{"formula": "monoclinic AlLiNi3O5", "sg": "Cm, no. 8", "xc": "r²SCAN+U", "maximum local moment m_max [Bohr magnetons]": 1.66, "spontaneous magnetization [T]": 0.00, "ferromagnetic stabilization energy relative to the lowest competing magnetic order [meV per magnetic atom]": -78}
{"formula": "monoclinic manganese metasilicate", "sg": "C2/c, no. 15", "xc": "r²SCAN+U", "maximum local moment m_max [Bohr magnetons]": 4.24, "spontaneous magnetization [T]": 0.00, "ferromagnetic stabilization energy relative to the lowest competing magnetic order [meV per magnetic atom]": -13}
{"formula": "orthorhombic Al2FeNiS5", "sg": "P2221, no. 17", "xc": "r²SCAN+rVV10", "maximum local moment m_max [Bohr magnetons]": 3.46, "spontaneous magnetization [T]": 0.01, "magnitude of the spin polarization at the Fermi level [%]": 16}
{"formula": "tetragonal Cr2Si2Y", "sg": "I4/mmm, no. 139", "xc": "r²SCAN", "maximum local moment m_max [Bohr magnetons]": 2.89, "spontaneous magnetization [T]": 0.00, "magnitude of the spin polarization at the Fermi level [%]": 0.00, "ferromagnetic stabilization energy relative to the lowest competing magnetic order [meV per magnetic atom]": -331}
{"formula": "tetragonal Hf3MnV8", "sg": "P-4m2, no. 115", "xc": "r²SCAN", "maximum local moment m_max [Bohr magnetons]": 3.77, "spontaneous magnetization [T]": 0.21, "magnitude of the spin polarization at the Fermi level [%]": 42, "ferromagnetic stabilization energy relative to the lowest competing magnetic order [meV per magnetic atom]": 6}
{"formula": "ZrCo3Si2", "sg": "C2/m", "xc": "r²SCAN+rVV10", "maximum local moment m_max [Bohr magnetons]": 0.96, "spontaneous magnetization [T]": 0.00, "magnitude of the spin polarization at the Fermi level [%]": 0.00, "ferromagnetic stabilization energy relative to the lowest competing magnetic order [meV per magnetic atom]": -13}
{"formula": "MoRe3O8", "sg": "P2", "xc": "r²SCAN", "remark": "the magnetic order is undecided", "maximum local moment m_max [Bohr magnetons]": 0.26, "spontaneous magnetization [T]": 0.05, "magnitude of the spin polarization at the Fermi level [%]": 11}
{"formula": "orthorhombic FeIr2Mn3", "sg": "Imma, no. 74", "xc": "r²SCAN", "maximum local moment m_max [Bohr magnetons]": 3.59, "spontaneous magnetization [T]": 0.00, "magnitude of the spin polarization at the Fermi level [%]": 0.00, "ferromagnetic stabilization energy relative to the lowest competing magnetic order [meV per magnetic atom]": -249}